Computed values

r2SCAN meta-GGA predicts that a neutral Co vacancy defect (Vac_Co) in Al9Co2 (P2_1/c) (Co-rich) has a formation energy of 2.5 eV.
r2SCAN+rVV10 gives ScAl3 (100) (Pm-3m) on VTc (110) (Pm-3m) an ideal work of separation (W_sep) of 4.14 J/m2, a minimum atom–atom distance between film and substrate of 2.61 angstrom and a work function difference (film minus the substrate) of -0.33 eV.
r2SCAN+rVV10 gives CdN2H6S (C2/c) a theoretical direct band gap of 2.82 eV.
r2SCAN+rVV10 predicts that PtCoBa2N (P4/mmm) (at 4 GPa) has a largest atomic spin magnetic moment of 1.368 μB.
r2SCAN+rVV10 gives C11H15BF2 (0 1 0) (P-1) a surface energy σ of 0.1 J/m2.
the study of doping limits (r2SCAN+rVV10, against HSE06's band edges) predicts that MgZn3TeS3 (P3m1) has a p-type pinning energy relative to the VBM of -1.14 eV and an E_CBM − E_pin for n-type doping of -0.04 eV.
r2SCAN meta-GGA predicts that Pb3RuLa5 (0001) (P6_3/mcm) (outermost layer La3Pb3, subsurface La2Ru and, on the other side, outermost layer La2Ru, subsurface La3Pb3) has an average surface formation energy of 0.80 J/m2 and an average tensile surface stress (τ_11 + τ_22)/2 of 0.1 N/m.
r2SCAN meta-GGA gives In on Ga's site next to Si on Ga's site in beta-Ga2O3 (C2/m) a pair binding energy ((In_Ga-Si_Ga)[+1] formed from In_Ga[0] + Si_Ga[+1], > 0 is attractive) of 0.08 eV.